First-principles data

At the r2SCAN+U level, the neutral manganese vacancy (V_Mn) in Mn2(PO4)Cl [Pna2_1] (Wyckoff position 4a at (0.12, 0.1, 0), Mn-rich limit) shows a net moment change of 3 Bohr magnetons.

According to r²SCAN, AlAs3O9 [Cc] (remark: signs depend on the cell's orientation) has a piezoelectric strain coefficient d31 of 0.7 pC/N, a piezoelectric strain coefficient d32 of -1.6 pC/N, a piezoelectric strain coefficient d33 of 0.8 pC/N and a piezoelectric strain coefficient d35 of 1.7 pC/N.

According to r²SCAN, Sc6SnSb2Se3 [C2/m] has a DOS at EF of 0.36 per eV per atom.

According to r²SCAN, Ag3SO4F [P-43m] (at 16 GPa) has a softest optical mode frequency at q = 0 (negative if unstable) of -71.62 cm-1.

According to r2SCAN+rVV10, C11H14N2O3Pt [P-1] has a calculated minimum direct band gap of 1.60 eV and a calculated Eg^SOC of 1.55 eV.

According to r2SCAN+D3(BJ), GaSeBr7 [Pc] (+1% axial strain in the [100] direction) (remark: doubtful) has a hole conductivity effective mass (directional harmonic mean) of 3.540 m0.

According to r²SCAN, an Y3Ag2Al3(010) slab [Cmcm] (2 Y termination above 2 Al) has a displacement of surface yttrium atoms away from the middle of the slab of -0.14 angstrom.

According to r2SCAN+rVV10, a neutral Mo vacancy in WMoSe4 [P-6m2] (Mo-rich) has a net moment change of 0.0 Bohr magnetons.

According to r2SCAN+rVV10, CuPt-type GaSb0.5As0.5 has a ΔEf of -0.28 eV atom⁻¹.

According to r²SCAN, W4Ni3 [P6/mmm] has a ΔEf of 0.10 eV atom⁻¹.

According to r2SCAN+rVV10, MgO (100) (Fm-3m) covered by KO (010) (Cmce) has a work of separation of 0.38 J/m2, a shortest distance across the interface of 2.30 angstrom and an interface dipole of -1.53 eV.

According to r²SCAN, a BaIrIn4(100) slab [Pmma] (half a layer of In termination above In and BaIrIn) has a displacement of surface indium atoms away from the middle of the slab of -0.01 angstrom.

At the r2SCAN+U level, Sr6YMn(BO3)6 [P-1] shows an average spin moment ms per Mn site including the moments it induces of 4 Bohr magnetons.

According to r²SCAN, YbTi2Al20 [Fd-3m] has an Yb 5d orbital occupancy per atom of 2.4, a band center ε_5d − EF of occupied Yb states of -3.57 eV, an Yb 4f orbital occupancy per atom of 13.7, a band center ε_4f − EF of occupied Yb states of -0.74 eV, a Ti 3d orbital occupancy per atom of 3.4 and a band center ε_3d − EF of occupied Ti states of -2.00 eV.

At the r2SCAN+rVV10 level, InSiAs [Imm2] shows a B0 of 68 GPa.

At the MACE-MPA-0+D3(BJ) (machine-learned potential) level, Ba2HfZrO6 [Fm-3m] (-2% biaxial strain in the (001) plane) shows a softest optical mode frequency at q = 0 (negative if unstable) of -90.06 cm-1.